DFT results

Formula & Space group & Theory & Result \\
\hline
Na$_2$H$_2$S$_3$O$_{10}$F$_2$ & P2$_1$2$_1$2 & r2SCAN+rVV10 & unit-cell volume (38 atoms) 506.5 Å³; volume per atom 13.33 Å³ \\
RuWTa$_4$ & P4/mmm & rMS-RPBEl & cell volume (6 atoms) 100.1 Å³; volume per atom 16.68 Å³ \\
double perovskite ReInSr$_2$O$_6$ & - & r2SCAN & cell volume 264.0 Å³; number of atoms in the cell 20 \\
GeSi2O6 & C2 & PBE & cell volume V (Z = 2) 245.8 Å³ \\
V$_2$ZrN$_3$ & P-3m1 & PET-OMAD-S (machine-learned potential) & cell volume 57.22 Å³; number of atoms in the cell 6 \\
Pa$_2$RbFrTe$_6$ & Fm-3m & r2SCAN+rVV10 & volume of the conventional unit cell 1652 Å³; number of formula units Z 4 \\
CuPtF6 & I4/m & r2SCAN & unit cell volume 224.0 Å³; number of formula units Z 2 \\
V2Ir & I4/mmm & PBEsol & conventional cell volume (6 atoms) 79.09 Å³; volume per atom 13.18 Å³ \\
BePt & P6$_3$/mmc & PBE & unit cell volume 48.56 Å³; number of atoms in the cell 4 \\
ordered AgIn$_{0.25}$Ga$_{0.75}$Sb & Pm & SG4 & conventional cell volume 253.1 Å³; number of atoms in the cell 12; volume per atom 21.09 Å³ \\
ThLiF$_5$ & P2$_1$2$_1$2$_1$ & r2SCAN & unit cell volume (28 atoms) 344.1 Å³; volume per atom 12.29 Å³ \\
CaIr2SiGe & I4mm & optPBE-vdW & unit cell volume 177.8 Å³; number of atoms in the cell 10 \\